Simulation summary

We ran r2SCAN meta-GGA on PtNiGe (Pmmn) and found that its unit cell volume is 83.25 Å³ and its number of atoms in the cell is 6.

When Ta₂TiWCo₈ (P4̄m2, no. 115) is calculated with r2SCAN meta-GGA, the unit cell volume is 151.2 Å³, the number of formula units Z is 1 and the volume per atom is 12.60 Å³.

When Hf₂N₂S (P3̄m1, no. 164) is calculated with r2SCAN meta-GGA, the unit cell volume is 70.60 Å³ and the number of formula units Z is 1.

When CsRbMgPb (Ama2, no. 40) is calculated with GGA-PBEsol, the unit cell volume is 717.8 Å³, the number of formula units Z is 4 and the volume per atom is 44.86 Å³.

When rutile germanium dioxide (P4₂/mnm, no. 136) is calculated with SOGGA, the cell volume is 56.20 Å³ and the number of formula units Z is 2.

When YZn2Ga2 (P4/nmm) is calculated with PET-MAD-S 1.6 (machine-learned potential), the unit-cell volume (10 atoms) is 178.8 Å³ and the volume per atom is 17.88 Å³.

When ScCuAl₄ (I4/mmm, no. 139) is calculated with r2SCAN meta-GGA, the unit-cell volume (48 atoms) is 754.6 Å³.

When Zr35TaReAl17C18 (P3m1) is calculated with r2SCAN meta-GGA, the unit cell volume (Z = 1) is 1236 Å³ and the volume per atom is 17.17 Å³.